{"formula": "La3Al2RhO9", "sg": "P-3m1", "xc": "r2SCAN", "effective mass of electrons [mₑ]": 1.30}
{"formula": "trigonal Pb3SrNb2O9", "sg": "#164", "xc": "PBEsol", "effective mass of electrons [mₑ]": 0.50}
{"formula": "tetragonal CdZnGeSe4", "sg": "#82", "xc": "TPSS", "effective mass of electrons [mₑ]": 0.14}
{"formula": "monoclinic SrInClBr2", "sg": "#11", "xc": "r2SCAN", "effective mass of electrons [mₑ]": 0.98}
{"formula": "rhombohedral RaGa2H6", "sg": "#160", "xc": "r2SCAN", "remark": "doubtful", "effective mass of electrons [mₑ]": 0.48}
{"formula": "monoclinic CsIn2TiCl6", "sg": "#12", "xc": "r2SCAN+U+rVV10", "effective mass of electrons [mₑ]": 23.00}
{"formula": "triclinic C10H8N2O", "sg": "#2", "xc": "r2SCAN+rVV10", "effective mass of electrons [mₑ]": 14.00}
{"formula": "monoclinic Lu2Ta2O7Cl2", "sg": "#12", "xc": "r2SCAN", "effective mass of electrons [mₑ]": 1.60}